Computed values

HSE06 predicts that Ge1 In2 Se1 in I4̄2d has a unit cell volume (16 atoms) of 474.9 Å³ and a volume per atom of 29.68 Å³.